With r²SCAN, we obtain for gadolinium scandium germanide (GdScGe) (I4/mmm, no. 139) a cell volume V of 283.2 Å³ and a number of formula units Z of 4. With MACE-MPA-0 (machine-learned potential), we obtain for iron cobalt silicide (FeCoSi) (Pnma, no. 62) a cell volume V (12 atoms) of 132.4 Å³. With TM, we obtain for intermetallic CuRh<sub>2</sub>Pt (I-4m2, no. 119) a cell volume V (Z = 2) of 108.2 Å³ and a volume per atom of 13.53 Å³. With PBEsol+D3, we obtain for lanthanum gallium oxide (LaGaO<sub>3</sub>) (Pm-3m, no. 221) a cell volume V of 58.53 Å³ and a number of formula units Z of 1. Calculations on Zn<sub>2</sub>Ge<sub>3</sub>Sn<sub>3</sub>O<sub>8</sub> (P4mm, no. 99) with rev-vdW-DF2 yield a cell volume V of 259.0 Å³ and a number of formula units Z of 1. Calculations on intermetallic Ca<sub>13</sub>Ni<sub>6</sub> (Im-3, no. 204) with r²SCAN yield a cell volume V (38 atoms) of 1118 Å³ and a volume per atom of 29.42 Å³. With HSE12s, we obtain for Fe3CoPtNi7 (Pmmm) (remark: doubtful: the cell isn't fully relaxed) a cell volume V of 155.0 Å³ and a number of atoms in the cell of 12. With GGA-PBEsol, we obtain for gallium aluminum antimonide (GaAl<sub>2</sub>Sb<sub>3</sub>) (Imm2, no. 44) a cell volume V of 349.0 Å³, a number of formula units Z of 2 and a volume per atom of 29.08 Å³. With PET-OMat-S (machine-learned potential), we obtain for Al3P2As (P3m1) a cell volume V of 130.4 Å³, a number of atoms in the cell of 6 and a volume per atom of 21.73 Å³. With r²SCAN, we obtain for intermetallic Mn<sub>5</sub>In<sub>2</sub>Al (I4/mmm, no. 139) (remark: doubtful: it relaxed to a cell whose proportions differ from the given one's by over 8%) a cell volume V (16 atoms) of 264.9 Å³. With optB88-vdW, we obtain for La2S3 (C2/m) a cell volume V of 629.0 Å³ and a number of formula units Z of 4. Calculations on beta-Ge<sub>3</sub>N<sub>4</sub> (P6<sub>3</sub>/m, no. 176) with LDA yield a cell volume V of 169.8 Å³ and a number of formula units Z of 2. With r²SCAN, we obtain for intermetallic TaMn<sub>2</sub>Pd<sub>9</sub> (P4/mmm, no. 123) a cell volume V of 180.0 Å³ and a number of atoms in the cell of 12. With HSE06, we obtain for hafnium titanium molybdenum nitride (HfTi<sub>3</sub>Mo<sub>4</sub>N<sub>4</sub>) (I4mm, no. 107) a cell volume V of 288.0 Å³ and a number of formula units Z of 2. With rigid-ion Morse (force field), we obtain for lithium zinc titanium oxide (Li<sub>2</sub>ZnTi<sub>3</sub>O<sub>8</sub>) (P2<sub>1</sub>3, no. 198) a cell volume V of 593.4 Å³ and a number of formula units Z of 4. With r²SCAN, we obtain for NiCr(PO4)2 (C2/m) a cell volume V of 248.2 Å³ and a number of formula units Z of 2. Calculations on sodium copper indium iodide (NaCu<sub>2</sub>InI<sub>6</sub>) (C2/m, no. 12) with r2SCAN+rVV10 yield a cell volume V (20 atoms) of 659.4 Å³. With GGA-PBEsol, we obtain for MnB4 (Pnnm) a cell volume V (10 atoms) of 71.28 Å³. With GGA-PBE, we obtain for Ti2SiGe (Pmmm) a cell volume V (4 atoms) of 61.74 Å³. With r²SCAN, we obtain for intermetallic Hf<sub>3</sub>Ni<sub>2</sub>Zn (P4/mmm, no. 123) a cell volume V of 97.99 Å³ and a number of formula units Z of 1. Calculations on PbSnSSe (P4/mmm) with r²SCAN yield a cell volume V of 108.5 Å³ and a number of atoms in the cell of 4. Calculations on W<sub>2</sub>SeTe<sub>3</sub> (C2/m, no. 12) with rev-vdW-DF2 yield a cell volume V of 584.6 Å³ and a number of formula units Z of 4. Calculations on yttrium cobalt germanide (YCo<sub>2</sub>Ge<sub>2</sub>) (I4/mmm, no. 139) with vdW-DF-cx yield a cell volume V (10 atoms) of 154.9 Å³. With r²SCAN, we obtain for AlB2-type WB<sub>2</sub> a cell volume V of 26.25 Å³ and a number of formula units Z of 1.